Crystal & Space group & System & Functional & Remark & Result \\
\hline
SnTiCa$_2$Si$_2$O$_{10}$ & P-1 & $\mathrm{Li_{Ca}}$ center & r²SCAN with HSE06 band edges & - & FWHM at 300 K of the luminescence from electron capture by a centre of charge 0 0.79 eV \\
vacancy-ordered double perovskite Cs$_2$TeI$_6$ & - & $\mathrm{H_{i}}$ center & r²SCAN+rVV10 with HSE06 band edges & further charges may be stable & spectral width of the emission at T = 300 K (h⁺ capture, initial q = 0) 0.36 eV \\
anatase TiO$_2$ & I4$_1$/amd & $\mathrm{O_{i}}$ center & HSE06 hybrid DFT & further charges may be stable & FWHM at 300 K of the luminescence from electron capture by a centre of charge +3 0.85 eV \\
SnCu$_4$P$_{10}$ & R3m & $\mathrm{V_{P}}$ center, 9b site (0.17, 0.83, 0.33) & r²SCAN with HSE06 band edges & - & spectral width of the emission at T = 300 K (h⁺ capture, initial q = 0) 0.27 eV \\